## Zr₇Sr₂O₁₆ [R3̄, rhombohedral]
r2SCAN shifted to the HSE06 gap results
absorption threshold for vertical transitions at α = 1 μm⁻¹: 5.96 eV
calculated energy difference ΔE (absorption onset minus band gap): 0.29 eV
absorption threshold for vertical transitions at α = 10 μm⁻¹: 6.12 eV
α_direct at λ = 589 nm: 0.00 per μm
limiting efficiency of a 0.5-micrometre-thick solar cell based on the direct absorption spectrum: 0.0 %

## NaCO2Br [C2/m]
r2SCAN shifted to the HSE06 gap results
absorption threshold for vertical transitions at α = 1 μm⁻¹: 5.42 eV
calculated energy difference ΔE (absorption onset minus band gap): 0.12 eV
absorption threshold for vertical transitions at α = 10 μm⁻¹: 6.39 eV
α_direct at λ = 589 nm: 0.00 per μm
limiting efficiency of a 0.5-micrometre-thick solar cell based on the direct absorption spectrum: 0.0 %

## ordered In₀.₁₂₅Al₀.₈₇₅N [Cm, monoclinic]
r2SCAN shifted to the HSE06 gap results
absorption threshold for vertical transitions at α = 1 μm⁻¹: 4.56 eV
calculated energy difference ΔE (absorption onset minus band gap): 0.03 eV
absorption threshold for vertical transitions at α = 10 μm⁻¹: 5.34 eV
α_direct at λ = 589 nm: 0.00 per μm
limiting efficiency of a 0.5-micrometre-thick solar cell based on the direct absorption spectrum: 0.0 %

## FrClO₄ [P4₂/nmc, tetragonal]
r2SCAN shifted to the HSE06 gap results
absorption threshold for vertical transitions at α = 1 μm⁻¹: 8.74 eV
calculated energy difference ΔE (absorption onset minus band gap): 1.45 eV
absorption threshold for vertical transitions at α = 10 μm⁻¹: 8.90 eV
α_direct at λ = 589 nm: 0.00 per μm
limiting efficiency of a 0.5-micrometre-thick solar cell based on the direct absorption spectrum: 0.0 %

## CdNaRbCl₄ [P2₁/m, monoclinic]
r2SCAN+rVV10 shifted to the HSE06 gap results
absorption threshold for vertical transitions at α = 1 μm⁻¹: 5.24 eV
calculated energy difference ΔE (absorption onset minus band gap): 0.07 eV
absorption threshold for vertical transitions at α = 10 μm⁻¹: 5.86 eV
α_direct at λ = 589 nm: 0.00 per μm
limiting efficiency of a 0.5-micrometre-thick solar cell based on the direct absorption spectrum: 0.0 %

## PdMn₂O₆ [P3̄1m, trigonal]
r2SCAN+U+rVV10 shifted to the HSE06 gap results
absorption threshold for vertical transitions at α = 1 μm⁻¹: 3.41 eV
calculated energy difference ΔE (absorption onset minus band gap): 0.24 eV
absorption threshold for vertical transitions at α = 10 μm⁻¹: 3.62 eV
α_direct at λ = 589 nm: 0.00 per μm
limiting efficiency of a 0.5-micrometre-thick solar cell based on the direct absorption spectrum: 1.5 %

## C₅H₅AgO₄ [P2₁, monoclinic]
r2SCAN+rVV10 shifted to the HSE06 gap results
absorption threshold for vertical transitions at α = 1 μm⁻¹: 4.99 eV
calculated energy difference ΔE (absorption onset minus band gap): 0.18 eV
absorption threshold for vertical transitions at α = 10 μm⁻¹: 5.84 eV
α_direct at λ = 589 nm: 0.00 per μm
limiting efficiency of a 0.5-micrometre-thick solar cell based on the direct absorption spectrum: 0.0 %

## NaAsTeO₆ [P3̄1c, trigonal]
r2SCAN shifted to the HSE06 gap results
absorption threshold for vertical transitions at α = 1 μm⁻¹: 5.18 eV
calculated energy difference ΔE (absorption onset minus band gap): 0.41 eV
absorption threshold for vertical transitions at α = 10 μm⁻¹: 5.69 eV
α_direct at λ = 589 nm: 0.00 per μm
limiting efficiency of a 0.5-micrometre-thick solar cell based on the direct absorption spectrum: 0.0 %

## Ni₃Se₄O₁₀Cl₂ [C2/m, monoclinic]
r2SCAN+U shifted to the HSE06 gap results
absorption threshold for vertical transitions at α = 1 μm⁻¹: 4.85 eV
calculated energy difference ΔE (absorption onset minus band gap): 0.31 eV
absorption threshold for vertical transitions at α = 10 μm⁻¹: 5.21 eV
α_direct at λ = 589 nm: 0.00 per μm
limiting efficiency of a 0.5-micrometre-thick solar cell based on the direct absorption spectrum: 0.0 %

## YScWO6 [P-31c]
r2SCAN shifted to the HSE06 gap results
absorption threshold for vertical transitions at α = 1 μm⁻¹: 4.88 eV
calculated energy difference ΔE (absorption onset minus band gap): 0.04 eV
absorption threshold for vertical transitions at α = 10 μm⁻¹: 4.94 eV
α_direct at λ = 589 nm: 0.00 per μm
limiting efficiency of a 0.5-micrometre-thick solar cell based on the direct absorption spectrum: 0.0 %

## TmNbO4 [C2/c]
r2SCAN shifted to the HSE06 gap results
remark: 4f levels left out
absorption threshold for vertical transitions at α = 1 μm⁻¹: 5.44 eV
calculated energy difference ΔE (absorption onset minus band gap): 0.21 eV
absorption threshold for vertical transitions at α = 10 μm⁻¹: 5.67 eV
α_direct at λ = 589 nm: 0.00 per μm
limiting efficiency of a 0.5-micrometre-thick solar cell based on the direct absorption spectrum: 0.0 %

## C16H19BrN2O2 [P21]
r2SCAN+rVV10 shifted to the HSE06 gap results
absorption threshold for vertical transitions at α = 1 μm⁻¹: 5.12 eV
calculated energy difference ΔE (absorption onset minus band gap): 0.92 eV
absorption threshold for vertical transitions at α = 10 μm⁻¹: 5.21 eV
α_direct at λ = 589 nm: 0.00 per μm
limiting efficiency of a 0.5-micrometre-thick solar cell based on the direct absorption spectrum: 0.0 %

## ordered Cs₀.₅Na₀.₅VO₃ [C2/c, monoclinic]
r2SCAN shifted to the HSE06 gap results
absorption threshold for vertical transitions at α = 1 μm⁻¹: 4.62 eV
calculated energy difference ΔE (absorption onset minus band gap): 0.10 eV
absorption threshold for vertical transitions at α = 10 μm⁻¹: 4.92 eV
α_direct at λ = 589 nm: 0.00 per μm
limiting efficiency of a 0.5-micrometre-thick solar cell based on the direct absorption spectrum: 0.0 %

## MgCrF4 [C2/c]
r2SCAN+U shifted to the HSE06 gap results
absorption threshold for vertical transitions at α = 1 μm⁻¹: 4.84 eV
calculated energy difference ΔE (absorption onset minus band gap): 0.30 eV
absorption threshold for vertical transitions at α = 10 μm⁻¹: 9.18 eV
α_direct at λ = 589 nm: 0.00 per μm
limiting efficiency of a 0.5-micrometre-thick solar cell based on the direct absorption spectrum: 0.0 %

## MgTl₂Li₂F₆ [R3̄m, rhombohedral]
r2SCAN shifted to the HSE06 gap results
absorption threshold for vertical transitions at α = 1 μm⁻¹: 5.59 eV
calculated energy difference ΔE (absorption onset minus band gap): 0.00 eV
absorption threshold for vertical transitions at α = 10 μm⁻¹: 5.66 eV
α_direct at λ = 589 nm: 0.00 per μm
limiting efficiency of a 0.5-micrometre-thick solar cell based on the direct absorption spectrum: 0.0 %

## Ca2CuF6 [Cmce]
r2SCAN shifted to the HSE06 gap results
absorption threshold for vertical transitions at α = 1 μm⁻¹: 7.60 eV
calculated energy difference ΔE (absorption onset minus band gap): 2.02 eV
absorption threshold for vertical transitions at α = 10 μm⁻¹: 7.87 eV
α_direct at λ = 589 nm: 0.00 per μm
limiting efficiency of a 0.5-micrometre-thick solar cell based on the direct absorption spectrum: 0.0 %

## alpha-BiSeO₃Cl
r2SCAN shifted to the HSE06 gap results
absorption threshold for vertical transitions at α = 1 μm⁻¹: 4.86 eV
calculated energy difference ΔE (absorption onset minus band gap): 0.16 eV
absorption threshold for vertical transitions at α = 10 μm⁻¹: 5.12 eV
α_direct at λ = 589 nm: 0.00 per μm
limiting efficiency of a 0.5-micrometre-thick solar cell based on the direct absorption spectrum: 0.0 %

## CsPO3 [Pnma]
r2SCAN shifted to the HSE06 gap results
absorption threshold for vertical transitions at α = 1 μm⁻¹: 7.82 eV
calculated energy difference ΔE (absorption onset minus band gap): 1.18 eV
absorption threshold for vertical transitions at α = 10 μm⁻¹: 8.56 eV
α_direct at λ = 589 nm: 0.00 per μm
limiting efficiency of a 0.5-micrometre-thick solar cell based on the direct absorption spectrum: 0.0 %

## Ba₂SiSe₄ [Pnma, orthorhombic]
r2SCAN+rVV10 shifted to the HSE06 gap results
absorption threshold for vertical transitions at α = 1 μm⁻¹: 3.34 eV
calculated energy difference ΔE (absorption onset minus band gap): 0.25 eV
absorption threshold for vertical transitions at α = 10 μm⁻¹: 3.96 eV
α_direct at λ = 589 nm: 0.00 per μm
limiting efficiency of a 0.5-micrometre-thick solar cell based on the direct absorption spectrum: 2.3 %

## RbK2Tl3I6 [C2/m]
r2SCAN shifted to the HSE06 gap with spin–orbit coupling results
absorption threshold for vertical transitions at α = 1 μm⁻¹: 3.45 eV
calculated energy difference ΔE (absorption onset minus band gap): 0.09 eV
absorption threshold for vertical transitions at α = 10 μm⁻¹: 3.87 eV
α_direct at λ = 589 nm: 0.00 per μm
limiting efficiency of a 0.5-micrometre-thick solar cell based on the direct absorption spectrum: 1.5 %

## alpha-ZnC₂O₄·2H₂O
r2SCAN+rVV10 shifted to the HSE06 gap results
absorption threshold for vertical transitions at α = 1 μm⁻¹: 5.53 eV
calculated energy difference ΔE (absorption onset minus band gap): 0.47 eV
absorption threshold for vertical transitions at α = 10 μm⁻¹: 6.51 eV
α_direct at λ = 589 nm: 0.00 per μm
limiting efficiency of a 0.5-micrometre-thick solar cell based on the direct absorption spectrum: 0.0 %

## TcNa₂F₆ [P3̄m1, trigonal]
r2SCAN shifted to the HSE06 gap results
absorption threshold for vertical transitions at α = 1 μm⁻¹: 4.47 eV
calculated energy difference ΔE (absorption onset minus band gap): 0.11 eV
absorption threshold for vertical transitions at α = 10 μm⁻¹: 4.55 eV
α_direct at λ = 589 nm: 0.00 per μm
limiting efficiency of a 0.5-micrometre-thick solar cell based on the direct absorption spectrum: 0.0 %

## KNaGe2Cl6 [C2/c]
r2SCAN+rVV10 shifted to the HSE06 gap results
absorption threshold for vertical transitions at α = 1 μm⁻¹: 4.70 eV
calculated energy difference ΔE (absorption onset minus band gap): 0.12 eV
absorption threshold for vertical transitions at α = 10 μm⁻¹: 4.91 eV
α_direct at λ = 589 nm: 0.00 per μm
limiting efficiency of a 0.5-micrometre-thick solar cell based on the direct absorption spectrum: 0.0 %

## ZnCaLi₂F₆ [R3, rhombohedral]
r2SCAN shifted to the HSE06 gap results
absorption threshold for vertical transitions at α = 1 μm⁻¹: 8.71 eV
calculated energy difference ΔE (absorption onset minus band gap): 0.52 eV
absorption threshold for vertical transitions at α = 10 μm⁻¹: 9.36 eV
α_direct at λ = 589 nm: 0.00 per μm
limiting efficiency of a 0.5-micrometre-thick solar cell based on the direct absorption spectrum: 0.0 %